When trigonal CaBe₂P₂ (P3̄m1) (T = 600 K) is calculated with r²SCAN, the κL along a in a single 100 nm grain is 9.4 W/m·K, the lattice thermal conductivity along the b axis within a single 100 nm grain is 9.4 W/m·K and the lattice contribution to the thermal conductivity along c within one grain of size 100 nm is 5.7 W/m·K. When monoclinic Rb₃BS₃ (P2₁/c) (T = 300 K) is calculated with r2SCAN+rVV10, the κL along a in a single 100 nm grain is 0.35 W/m·K, the lattice thermal conductivity along the b axis within a single 100 nm grain is 0.56 W/m·K and the lattice contribution to the thermal conductivity along c within one grain of size 100 nm is 0.44 W/m·K. When Cd2TeSe (P3m1) (at 300 K) is calculated with r2SCAN+rVV10, the κL along a in a single 100 nm grain is 2.0 W/m·K, the lattice thermal conductivity along the b axis within a single 100 nm grain is 2.0 W/m·K and the lattice contribution to the thermal conductivity along c within one grain of size 100 nm is 1.7 W/m·K. When trigonal Ti₃SeCl₇ (P3) (T = 600 K) is calculated with r2SCAN+U+rVV10, the κL along a in a single 100 nm grain is 1.8 W/m·K, the lattice thermal conductivity along the b axis within a single 100 nm grain is 1.8 W/m·K and the lattice contribution to the thermal conductivity along c within one grain of size 100 nm is 0.43 W/m·K. When orthorhombic Ba₃NbAs₃O (Pnma) (T = 300 K) is calculated with r2SCAN+rVV10, the κL along a in a single 100 nm grain is 2.1 W/m·K, the lattice thermal conductivity along the b axis within a single 100 nm grain is 1.6 W/m·K and the lattice contribution to the thermal conductivity along c within one grain of size 100 nm is 0.88 W/m·K. When orthorhombic SrCaZnP₂ (Cmc2₁) (T = 600 K) is calculated with r²SCAN, the κL along a in a single 100 nm grain is 1.7 W/m·K, the lattice thermal conductivity along the b axis within a single 100 nm grain is 0.99 W/m·K and the lattice contribution to the thermal conductivity along c within one grain of size 100 nm is 1.2 W/m·K. We ran r²SCAN on rhombohedral Y₃RhO₆ (R3̄) (T = 600 K) and found that its κL along a in a single 100 nm grain is 4.5 W/m·K, its lattice thermal conductivity along the b axis within a single 100 nm grain is 4.5 W/m·K and its lattice contribution to the thermal conductivity along c within one grain of size 100 nm is 3.0 W/m·K. When ZrSn2Se4 (Pbam) (at 300 K) is calculated with r2SCAN+rVV10, the κL along a in a single 100 nm grain is 0.36 W/m·K, the lattice thermal conductivity along the b axis within a single 100 nm grain is 0.41 W/m·K and the lattice contribution to the thermal conductivity along c within one grain of size 100 nm is 2.5 W/m·K. We ran r2SCAN+rVV10 on tetragonal AgScTe₂ (P4̄2₁m) (T = 300 K) and found that its κL along a in a single 100 nm grain is 0.98 W/m·K, its lattice thermal conductivity along the b axis within a single 100 nm grain is 0.98 W/m·K and its lattice contribution to the thermal conductivity along c within one grain of size 100 nm is 0.79 W/m·K. We ran r²SCAN on trigonal InGaTeO₆ (P3̄1c) (T = 300 K) and found that its κL along a in a single 100 nm grain is 8.0 W/m·K, its lattice thermal conductivity along the b axis within a single 100 nm grain is 8.0 W/m·K and its lattice contribution to the thermal conductivity along c within one grain of size 100 nm is 7.4 W/m·K. When tetragonal K₂PbP₄O₁₂ (I4̄) (T = 300 K) is calculated with r²SCAN, the κL along a in a single 100 nm grain is 0.66 W/m·K, the lattice thermal conductivity along the b axis within a single 100 nm grain is 0.66 W/m·K and the lattice contribution to the thermal conductivity along c within one grain of size 100 nm is 0.58 W/m·K. We ran r²SCAN on orthorhombic Sr₂BN₂Cl (Pnma) (T = 600 K) and found that its κL along a in a single 100 nm grain is 0.89 W/m·K, its lattice thermal conductivity along the b axis within a single 100 nm grain is 1.5 W/m·K and its lattice contribution to the thermal conductivity along c within one grain of size 100 nm is 0.81 W/m·K. When rhombohedral CdSnAsP (R3m) (T = 600 K) is calculated with r2SCAN+rVV10 (remark: metallic, and in good metals electrons carry most of the heat; the lattice part leaves out scattering by electrons, so may be too high), the κL along a in a single 100 nm grain is 2.8 W/m·K, the lattice thermal conductivity along the b axis within a single 100 nm grain is 2.8 W/m·K and the lattice contribution to the thermal conductivity along c within one grain of size 100 nm is 1.6 W/m·K. We ran r2SCAN+U on Ni5(SeO3)4Br2 (P-1) (at 300 K) and found that its κL along a in a single 100 nm grain is 2.2 W/m·K, its lattice thermal conductivity along the b axis within a single 100 nm grain is 1.6 W/m·K and its lattice contribution to the thermal conductivity along c within one grain of size 100 nm is 1.2 W/m·K. When orthorhombic SrMgH₄ (Cmc2₁) (T = 300 K) is calculated with r²SCAN, the κL along a in a single 100 nm grain is 4.0 W/m·K, the lattice thermal conductivity along the b axis within a single 100 nm grain is 1.3 W/m·K and the lattice contribution to the thermal conductivity along c within one grain of size 100 nm is 1.9 W/m·K. When tetragonal HfSnO₄ (I4̄m2) (T = 300 K) is calculated with r²SCAN, the κL along a in a single 100 nm grain is 16 W/m·K, the lattice thermal conductivity along the b axis within a single 100 nm grain is 16 W/m·K and the lattice contribution to the thermal conductivity along c within one grain of size 100 nm is 6.5 W/m·K. When triclinic LuMoO₄Cl (P1̄) (T = 600 K) is calculated with r²SCAN, the κL along a in a single 100 nm grain is 1.3 W/m·K, the lattice thermal conductivity along the b axis within a single 100 nm grain is 1.4 W/m·K and the lattice contribution to the thermal conductivity along c within one grain of size 100 nm is 1.4 W/m·K. We ran r2SCAN+rVV10 on orthorhombic CsDyZnSe₃ (Cmcm) (T = 300 K) and found that its κL along a in a single 100 nm grain is 2.0 W/m·K, its lattice thermal conductivity along the b axis within a single 100 nm grain is 0.51 W/m·K and its lattice contribution to the thermal conductivity along c within one grain of size 100 nm is 1.1 W/m·K. When Ba2Mg2As2O (C2/m) (at 300 K) is calculated with r²SCAN, the κL along a in a single 100 nm grain is 1.7 W/m·K, the lattice thermal conductivity along the b axis within a single 100 nm grain is 1.5 W/m·K and the lattice contribution to the thermal conductivity along c within one grain of size 100 nm is 1.3 W/m·K. We ran r²SCAN on La3ScO6 (R-3) (at 300 K) and found that its κL along a in a single 100 nm grain is 3.4 W/m·K, its lattice thermal conductivity along the b axis within a single 100 nm grain is 3.4 W/m·K and its lattice contribution to the thermal conductivity along c within one grain of size 100 nm is 2.9 W/m·K. We ran r2SCAN+rVV10 on monoclinic Sr₂CaMgSe₄ (P2/m) (T = 300 K) and found that its κL along a in a single 100 nm grain is 2.1 W/m·K, its lattice thermal conductivity along the b axis within a single 100 nm grain is 2.1 W/m·K and its lattice contribution to the thermal conductivity along c within one grain of size 100 nm is 2.0 W/m·K. When triclinic Ho₂Cu(SO₄)₂(TeO₃)₂ (P1̄) (T = 300 K) is calculated with r²SCAN, the κL along a in a single 100 nm grain is 2.2 W/m·K, the lattice thermal conductivity along the b axis within a single 100 nm grain is 1.4 W/m·K and the lattice contribution to the thermal conductivity along c within one grain of size 100 nm is 1.5 W/m·K. We ran r²SCAN on triclinic BaCuO₂(O₂) (P1̄) (T = 300 K) and found that its κL along a in a single 100 nm grain is 1.9 W/m·K, its lattice thermal conductivity along the b axis within a single 100 nm grain is 2.1 W/m·K and its lattice contribution to the thermal conductivity along c within one grain of size 100 nm is 1.8 W/m·K. We ran r²SCAN on orthorhombic MgTaNbO₆ (P2₁2₁2) (T = 300 K) and found that its κL along a in a single 100 nm grain is 4.9 W/m·K, its lattice thermal conductivity along the b axis within a single 100 nm grain is 2.9 W/m·K and its lattice contribution to the thermal conductivity along c within one grain of size 100 nm is 3.4 W/m·K.